Calculated properties

L21 Pd₂MnSn
functional: r2SCAN + spin-orbit coupling
spin magnetization: 0.77 T
measured: saturation moment per atom = 1.06 μB (L21, spontaneous magnetisation at 4.2 or 5 K)

LuFe₂O₄ [R3̄m, #166]
functional: BEEF-vdW
spin moment per Fe atom: 3.44 μ_B

RbCoHfS₃ [P2₁/m, #11]
functional: r2SCAN shifted to the HSE06 gap
n(0): 2.60
electronic contribution to the dielectric constant: 6.77
RI at 589 nm: 2.64
birefringence Δn at long wavelengths: 0.573
birefringence value (Δn) at λ = 589 nm: 0.622
threshold energy for direct absorption of 1 per micrometer: 1.36 eV

Nb₅Te₄ [I4/m, #87], (310) face, Te termination above Nb, Te and Nb
functional: r²SCAN
work function: 4.0 eV

NaY₂PaS₆ [R3, #146]
functional: r2SCAN+rVV10
4d orbital population per Y atom (occupied states): 1.7
6d orbital population per Pa atom (occupied states): 2.7
5f orbital population per Pa atom (occupied states): 1.7
occupied Pa 5f band centre relative to the VBM: -0.74 eV
3p orbital population per S atom (occupied states): 4.6
occupied S 3p band centre relative to the VBM: -1.29 eV

ScCdSn [Cmmm, #65]
functional: r²SCAN
Bader partial charge averaged over Sc sites: 1.39 e
Bader partial charge averaged over Cd sites: -0.31 e
Bader partial charge averaged over Sn sites: -1.08 e

Pd₈Pt₂Ge [C2/m, #12]
functional: r²SCAN
4p orbital population per Ge atom (occupied states): 2.5
centre of gravity of the occupied Ge 4p states with respect to the Fermi energy: -4.42 eV

HgZnS₂ [I4̄2d, #122]
functional: r²SCAN
Hg-projected ⟨ωph⟩: 58 cm⁻¹
Zn-projected ⟨ωph⟩: 145 cm⁻¹
S-projected ⟨ωph⟩: 256 cm⁻¹

Ti₂N(111)/Sb₂S₃(100) stack
functional: r2SCAN+rVV10
remark: this method failed a lab check: work of separation
work of separation (WoS): 3.02 J m-2

TaTe5 [Cmcm]
functional: r2SCAN+D4
interlayer sliding barrier: 3.71 meV/Å^2
energy barrier for interlayer sliding at the more resistant gap if two exist: 3.71 meV/Å^2

Sr3PtO6 [R-3], at 600 K
functional: r²SCAN
phonon thermal conductivity: 2.6 W m-1 K-1
lattice thermal conductivity κl in the absence of isotopic disorder: 2.6 W m-1 K-1
lattice thermal conductivity κL for 100 nm grains: 1.9 W m-1 K-1
thermal diffusivity due to phonons: 1.1 mm²/s
CV/V: 2.46 MJ/(m³ K)
heat-capacity-weighted mean anharmonic linewidth relative to frequency (%): 4.6

rock-salt MgSe [Fm3̄m, #225]
functional: r2SCAN+U, scaled to measurement
Mn²⁺ luminescence energy from r2SCAN+U: 1.90 eV